Simulation summary

trigonal GaAlSb2 (P3m1); SevenNet-l3i5 (machine-learned potential); unit cell volume: 120.1 Å³; number of atoms in the cell: 4; volume per atom: 30.03 Å³
CoCu (Pm-3m); EAM (force field); cell volume (2 atoms): 23.36 Å³
cubic Pd2AgSb (Fm-3m); r2SCAN+SOC; unit cell volume (16 atoms): 273.8 Å³; volume per atom: 17.11 Å³
hexagonal NaBaPdH3 (P63/mmc); r2SCANh; cell volume V: 191.9 Å³; number of formula units Z: 2
MgMnWBr7 (P2/c); r2SCAN+U+rVV10; volume of the unit cell (20 atoms): 642.0 Å³; volume per atom: 32.10 Å³
SiO2 (I-42d); r2SCAN+rVV10; volume of the conventional unit cell: 172.7 Å³; number of formula units Z: 4
hexagonal yttrium indium oxide (P63cm); HSE06+D3; unit cell volume (Z = 6): 409.2 Å³; volume per atom: 13.64 Å³
monoclinic Mo2Pt4Ni3 (C2/m); DFT-PBEsol; conventional cell volume (Z = 2): 242.4 Å³; volume per atom: 13.47 Å³
InSb3P2As2 (Cm); DFT-r2SCAN (remark: doubtful: it relaxed to a cell whose proportions differ from the given one's by over 8%); volume of the unit cell: 467.2 Å³; number of formula units Z: 2
MoRu5 (P-6m2); DFT-r2SCAN; unit cell volume (6 atoms): 83.05 Å³
La2FeCoO6 (R-3); PET-OMat-S+D3(BJ) (machine-learned potential); cell volume (hexagonal axes): 346.2 Å³; number of atoms in the cell: 30
orthorhombic InGa2AlSb4 (Pmm2); DFT-r2SCAN; conventional cell volume: 244.0 Å³; number of atoms in the cell: 8
trigonal InSiO3 (P-31m); MACE-MPA-0 (machine-learned potential); volume of the unit cell (Z = 2): 141.3 Å³; volume per atom: 14.13 Å³
tetragonal NbCr4Al3 (P4/mmm); MACE-MPA-0 (machine-learned potential); conventional cell volume: 116.1 Å³; number of atoms in the cell: 8
tetragonal Nb3Al (triniobium aluminide) (P4/mmm); DFT-r2SCAN; volume of the unit cell (4 atoms): 69.65 Å³
monoclinic Mo3MnAl2C2 (Cm); DFT-PBEsol; unit cell volume: 199.7 Å³; number of formula units Z: 2; volume per atom: 12.48 Å³